When orthorhombic O4PdZn2 (space group Imma, no. 74) is calculated with r2SCAN + SOC (remark: The undoped crystal's own electrons and holes change the coefficient by 10 μV/K or more up to 10¹⁸ per cm³ at 300 K, up to 10²⁰ at 600 K and up to 10²⁰ at 900 K, and the second set's often at heavier doping and lower temperature too. Those values, of which some even have their sign reversed, hang on the gap, and on giving electrons and holes the same relaxation time. r2SCAN usually makes a gap too narrow. HSE06 gives these bands a gap of 1.53 eV), the intrinsic Seebeck coefficient at 300 K with DOS scattering is -429 μV/K, the intrinsic Seebeck coefficient at 600 K with DOS scattering is -208 μV/K and the intrinsic Seebeck coefficient at 900 K with DOS scattering is -129 μV/K.
We ran r2SCAN + SOC on monoclinic Ag2CdGeSeTe3 (space group Cm, no. 8) (remark: The undoped crystal's own electrons and holes change the coefficient by 10 μV/K or more up to 10¹⁸ per cm³ at 300 K, up to 10¹⁹ at 600 K and up to 10²⁰ at 900 K, and the second set's often at heavier doping and lower temperature too. Those values, of which some even have their sign reversed, hang on the gap, and on giving electrons and holes the same relaxation time. r2SCAN usually makes a gap too narrow. HSE06 gives these bands a gap of 0.50 eV) and found that its intrinsic Seebeck coefficient at 300 K with DOS scattering is -270 μV/K, its intrinsic Seebeck coefficient at 600 K with DOS scattering is -140 μV/K and its intrinsic Seebeck coefficient at 900 K with DOS scattering is -98 μV/K.
When orthorhombic NiSiZr (space group Pnma, no. 62) is calculated with r2SCAN + SOC (remark: The undoped crystal's own electrons and holes change the coefficient by 10 μV/K or more up to 10²¹ per cm³ at 300 K, up to 10²¹ at 600 K and up to 10²¹ at 900 K, and the second set's often at heavier doping and lower temperature too. Those values, of which some even have their sign reversed, hang on the overlap, and on giving electrons and holes the same relaxation time. HSE06 gives these bands no gap), the intrinsic Seebeck coefficient at 300 K with DOS scattering is 20 μV/K, the intrinsic Seebeck coefficient at 600 K with DOS scattering is 2 μV/K and the intrinsic Seebeck coefficient at 900 K with DOS scattering is -12 μV/K.
When orthorhombic palladium disulfide is calculated with r2SCAN + SOC (remark: The undoped crystal's own electrons and holes change the coefficient by 10 μV/K or more up to 10¹⁹ per cm³ at 300 K, up to 10²⁰ at 600 K and up to 10²⁰ at 900 K, and the second set's often at heavier doping and lower temperature too. Those values, of which some even have their sign reversed, hang on the gap, and on giving electrons and holes the same relaxation time. r2SCAN usually makes a gap too narrow. HSE06 gives these bands a gap of 0.86 eV), the intrinsic Seebeck coefficient at 300 K with DOS scattering is 68 μV/K, the intrinsic Seebeck coefficient at 600 K with DOS scattering is 89 μV/K and the intrinsic Seebeck coefficient at 900 K with DOS scattering is 95 μV/K.
When orthorhombic As2Ba2Zn (space group Ibam, no. 72) is calculated with r2SCAN + SOC (remark: The undoped crystal's own electrons and holes change the coefficient by 10 μV/K or more up to 10¹⁹ per cm³ at 900 K, and the second set's often at heavier doping and lower temperature too. Those values hang on the gap, and on giving electrons and holes the same relaxation time. r2SCAN usually makes a gap too narrow. HSE06 gives these bands a gap of 1.11 eV), the intrinsic Seebeck coefficient at 600 K with DOS scattering is -580 μV/K and the intrinsic Seebeck coefficient at 900 K with DOS scattering is -335 μV/K.
When monoclinic CrLaN4Y (space group P21/m, no. 11) is calculated with r2SCAN + SOC, the intrinsic Seebeck coefficient at 900 K with DOS scattering is -257 μV/K.
When C20H12FeN8Pt (space group P-1) is calculated with r2SCAN + SOC, the intrinsic Seebeck coefficient at 900 K with DOS scattering is 878 μV/K.
When triclinic S3Sb16Se21 (space group P-1, no. 2) is calculated with r2SCAN + SOC (remark: The undoped crystal's own electrons and holes change the coefficient by 10 μV/K or more up to 10¹⁸ per cm³ at 900 K, and the second set's often at heavier doping and lower temperature too. Those values hang on the gap, and on giving electrons and holes the same relaxation time. r2SCAN usually makes a gap too narrow), the intrinsic Seebeck coefficient at 600 K with DOS scattering is -775 μV/K and the intrinsic Seebeck coefficient at 900 K with DOS scattering is -539 μV/K.
We ran HSE06 + SOC on monoclinic Bi3SbSe6 (space group P21/m, no. 11) and found that its intrinsic Seebeck coefficient at 600 K with DOS scattering is -677 μV/K and its intrinsic Seebeck coefficient at 900 K with DOS scattering is -459 μV/K.
We ran r2SCAN + SOC on Sr3GeN3 (space group R-3) (remark: The undoped crystal's own electrons and holes change the coefficient by 10 μV/K or more up to 10¹⁹ per cm³ at 600 K and up to 10²⁰ at 900 K, and the second set's often at heavier doping and lower temperature too. Those values, of which some even have their sign reversed, hang on the gap, and on giving electrons and holes the same relaxation time. r2SCAN usually makes a gap too narrow. HSE06 gives these bands a gap of 0.79 eV) and found that its intrinsic Seebeck coefficient at 300 K with DOS scattering is -472 μV/K, its intrinsic Seebeck coefficient at 600 K with DOS scattering is -296 μV/K and its intrinsic Seebeck coefficient at 900 K with DOS scattering is -221 μV/K.
When monoclinic Mg3N6TiZr2 (space group C2/m, no. 12) is calculated with HSE06 + SOC, the intrinsic Seebeck coefficient at 900 K with DOS scattering is -671 μV/K.
When orthorhombic BaCaMgPSb (space group Cmc21, no. 36) is calculated with r2SCAN + SOC (remark: The undoped crystal's own electrons and holes change the coefficient by 10 μV/K or more up to 10¹⁸ per cm³ at 900 K, and the second set's often at heavier doping and lower temperature too. Those values hang on the gap, and on giving electrons and holes the same relaxation time. r2SCAN usually makes a gap too narrow. HSE06 gives these bands a gap of 1.19 eV), the intrinsic Seebeck coefficient at 600 K with DOS scattering is -619 μV/K and the intrinsic Seebeck coefficient at 900 K with DOS scattering is -432 μV/K.